DFT results

Q: What does DFT-r2SCAN give for a Cu2NiO3(1 0 0) slab (Pmmn) (slab: large)?
A: The E_ads(S) from r2SCAN is 0.11 eV.